Computed values

With r2SCAN+rVV10, we obtain for PtTeSe (P3m1, #156) a resistivity times mean free path along worst axis of 28.2 ×10⁻¹⁶ Ω m². With r2SCAN+rVV10, we obtain for Ag₂BaSeS (I4cm, #108) a volume of 26.9 Å³ per atom. Calculations on Sn₄PtRh₃Ba₂ (P-4m2, #115) with r2SCAN yield an electrons per atom (filled shells, Ba 5p) of 6.0, a band centre from the Fermi level (filled shells, Ba 5p) of -13.34 eV, an electrons per atom (filled shells, Rh 4d) of 8.6, a band centre from the Fermi level (filled shells, Rh 4d) of -2.10 eV, an electrons per atom (filled shells, Pt 5d) of 9.1 and a band centre from the Fermi level (filled shells, Pt 5d) of -3.35 eV. Calculations on Sc6Cu5Ga (Cmmm) with r2SCAN yield a field gradient Vzz (Ga) of -1.13 ×10²¹ V/m², a field gradient's asymmetry (Ga) of 0.43, a quadrupole coupling size (Ga) of 4.69 MHz and a highest NQR line (Ga) of 2.42 MHz. Calculations on Al₄GaP₂As₃ (I-4m2, #119) (uniaxial [110] strain of +1.5%) with HISS yield a calculated band gap of 2.38 eV. With r2SCAN, we obtain for Tl5AuO2Se (P4/mmm) (on the lattice of Cs5AuO2Se) a mean distance to the nearest neighbour of 2.744 Å and a mean distance from the Tl site to its 2 nearest neighbours of 2.961 Å. Calculations on Ca3PdAg2 (P4/mmm) with r2SCAN yield a plasma frequency of 5.55 eV, a rms Fermi velocity of 7.10 ×10⁵ m/s, a resistivity times mean free path of 12.9 ×10⁻¹⁶ Ω m², a lowest plasma frequency of 5.40 eV, a highest plasma frequency of 5.62 eV and a resistivity times mean free path along best axis of 12.3 ×10⁻¹⁶ Ω m². With r2SCAN, we obtain for the (112) surface plane of NiCr (P4/mmm, #123) a work function of 3.97 eV. With r2SCAN+rVV10, we obtain for Rb3CuCl5 (Ibam) an electron mass (along c) of 35 m_e and an electron mass (along a) of 39 m_e. Calculations on PdFe₂O₅ (C2/c, #15) (for T = 300 K) with r2SCAN+U yield a frequency below which heat is carried (50%) of 73 cm-1 and a frequency below which heat is carried (90%) of 207 cm-1. With r2SCAN, we obtain for MoW₆V (P4/mmm, #123) a resistivity times mean free path along worst axis of 10.9 ×10⁻¹⁶ Ω m². With r2SCAN, we obtain for SrZnAsO (P-3m1) a band edge's slope at 300 K (valence edge at a fixed lattice) of 0.04 meV/K, a band edge's zero point shift (valence edge at a fixed lattice) of 50 meV and a band edge's shift at 300 K (valence edge at a fixed lattice) of 50 meV.